DFT results

Q: What does r2SCAN give for SnZn2Ca5 [I4/mcm, tetragonal]?
A: The shear modulus is 17.2 GPa, the modulus of elasticity is 43.8 GPa, the Poisson's ratio is 0.28, the mass density is 3.12 g/cm^3, the bulk modulus of elasticity is 32.6 GPa and the AU is 1.1.

Task: estimate the r²SCAN+U+rVV10 result for VLiI4 [P-1, triclinic].
Answer: in-plane hole mass 0.98 m₀, valence-band density-of-states effective mass 2.0 m₀, effective density of states in the valence band at 300 K 6.9e+19 per cm³, energy offset ΔE to the next same-spin valence band 0.01 eV and energy spacing ΔE between the α- and β-spin valence-band tops 0.07 eV

Task: estimate the LDA result for GeO [Imm2] (at 1 GPa).
Answer: calculated VBM–CBM gap 1.83 eV

Q: What does r²SCAN+rVV10 give for C12H8CdI2N2 [C2/c, monoclinic]?
A: The linear pressure coefficient of Eg is -43.6 meV/GPa, the calculated band-gap deformation potential dE_g/d ln V is 0.55 eV, the calculated rate of change of the minimum vertical gap with the natural logarithm of volume is 0.54 eV and the bulk modulus of elasticity is 12.6 GPa.